We ran r2SCAN on a learned potential's paths on Cu diffusion via vacancies in stannite Cu2CoSiS4 (ion charge: 1, path: the easiest that leads in all three directions) and found that its E<sub>m</sub> (3D) is 1.29 eV.

We ran r2SCAN on a learned potential's paths on Mo migration by the vacancy mechanism in A15 Mo3Ge (space group Pm-3n) (path: the easiest that leads in all three directions) and found that its E<sub>m</sub> (3D) is 3.22 eV.

When Ba vacancy diffusion in BaNiF<sub>4</sub> (space group Cmc2<sub>1</sub>) (ion charge: 2, path: the easiest that leads in all three directions) is calculated with r2SCAN+U on a learned potential's paths, the E<sub>m</sub> (3D) is 3.56 eV.